According to HSE06, rhombohedral LuMg2SbO6 [No. 146] has a cell volume V (hexagonal axes) of 342.9 Å³ and a number of formula units Z of 3.

According to MS-B86bl, trigonal Cd2Hg4Se3Te3 [No. 156] has a unit-cell volume (Z = 1) of 391.0 Å³.